Calculated properties

With r2SCAN+rVV10, we obtain for C6H9GdO9 in P21, monoclinic an electrons per atom (filled shells, Gd 5d) of 1.1, a band centre from the valence band top (filled shells, Gd 5d) of -3.83 eV, an electrons per atom (filled shells, Gd 4f) of 7.0, a band centre from the valence band top (filled shells, Gd 4f) of -2.47 eV, an electrons per atom (filled shells, H 1s) of 0.5 and a band centre from the valence band top (filled shells, H 1s) of -4.93 eV. With PBEsol, we obtain for CoNiZnSn in F-43m, cubic a bulk modulus of 161 GPa.